| Compound | Space group | Functional | Result |
|---|---|---|---|
| Ca3Mn(SO4)2(OH)6·3H2O | P63/mmc, #194 | r2SCAN+U and HSE06 | static dielectric constant ε_0 6 |
| Sr2Mn3H2P4O16 | P21/c, #14 | r2SCAN+U | principal component of the electric field gradient at the strontium site 4.74 ×10²¹ V/m²; strontium electric field gradient (EFG) asymmetry parameter 0.60; unsigned quadrupole coupling constant (QCC) of Sr 35.0 MHz; highest nuclear quadrupole resonance frequency of strontium 5.66 MHz; principal component of the electric field gradient at the hydrogen site 1.94 ×10²¹ V/m²; hydrogen electric field gradient (EFG) asymmetry parameter 0.13 |
| Mg2PbCl6 | P-31m, #162 | r2SCAN+rVV10 | principal component of the electric field gradient at the lead site -2.44 ×10²¹ V/m²; lead electric field gradient (EFG) asymmetry parameter 0.00; principal component of the electric field gradient at the magnesium site 0.059 ×10²¹ V/m²; magnesium electric field gradient (EFG) asymmetry parameter 0.00; unsigned quadrupole coupling constant (QCC) of Mg 0.284 MHz; highest nuclear quadrupole resonance frequency of magnesium 0.085 MHz |
| SrS3 | Aea2 | HISS | calculated direct band gap 2.625 eV |